DFT results

At the r2SCAN with spin–orbit coupling level, Ag3TaI2F6 (C2/m) shows a r2SCAN gap with SOC of 2.69 eV.